Calculations on Ta₂NbN₃ (P6̄2c, hexagonal) with DFT (r2SCAN) yield a volume of the unit cell (Z = 2) of 136.8 Å³.
With PBE+D3(BJ), we obtain for sodium tetrachloroindate (NaInCl₄) (P3m1, trigonal) a volume of the unit cell of 146.0 Å³ and a number of formula units Z of 1.
Calculations on AlTiCN (R3m, rhombohedral) with DFT-PBEsol yield a volume of the unit cell (hexagonal axes) of 111.9 Å³ and a number of atoms in the cell of 12.
Calculations on Mn₂Ni₉Pd (P4/mmm, tetragonal) with DFT (r2SCAN) yield a volume of the unit cell (Z = 1) of 136.7 Å³.
With DFT (r2SCAN), we obtain for ScIrSn (F4̄3m, cubic) a volume of the unit cell (Z = 4) of 255.6 Å³.
Calculations on Ca₇In₃O₂ (Cmmm, orthorhombic) with MACE-MPA-0 (machine-learned potential) yield a volume of the unit cell (Z = 2) of 583.6 Å³.
Calculations on YTiOs (P4/nmm) with DFT-PBE yield a volume of the unit cell (6 atoms) of 125.5 Å³.
Calculations on Rb2SeCl4I2 (I4/m) with r2SCAN+D4 yield a volume of the unit cell of 592.5 Å³ and a number of atoms in the cell of 18.